DFT results

DFT-LDA run on tetragonal Lu2 Mg1 O4 (I4/mmm, no. 139) finished: cell volume (Z = 2) = 151.8 Å³
DFT (PBEsol) run on tetragonal Be2 Pd2 Sr1 (I4/mmm, no. 139) finished: cell volume = 165.9 Å³, number of atoms in the cell = 10
DFT-LDA run on tetragonal Al4 Cu1 Ni1 (P4/mmm, no. 123) finished: cell volume (6 atoms) = 90.06 Å³
SCAN run on cubic Cr1 Mn1 W2 (Fm-3m, no. 225) finished: cell volume (16 atoms) = 212.2 Å³, volume per atom = 13.26 Å³
MS2 run on MgAl (R-3m) finished: cell volume (hexagonal axes, 6 atoms) = 115.3 Å³
r²SCAN+rVV10 run on tetragonal Ga1 K1 Te2 (I-42d, no. 122) finished: cell volume = 561.9 Å³, number of atoms in the cell = 16, volume per atom = 35.12 Å³
hybrid DFT (HSE06) run on cubic lithium zinc nitride (F-43m, no. 216) finished: cell volume (Z = 4) = 115.3 Å³, volume per atom = 9.610 Å³
DFT (PBE) run on tetragonal B1 F5 Li2 (P-42m, no. 111) finished: cell volume = 279.4 Å³, number of atoms in the cell = 16, volume per atom = 17.46 Å³